MoSi2-type Ti2Pd (I4/mmm); PBEsol; wavenumber of the lowest-lying optical phonon at the Brillouin zone centre (negative if imaginary) 158.3 1/cm; average linear CTE at room temperature 9.525 10⁻⁶/K; Grüneisen coefficient at a temperature of 300 K 1.756; C_p(300 K) 71.88 J/(mol K); entropy S at T = 298.15 K 94.86 J/(mol K)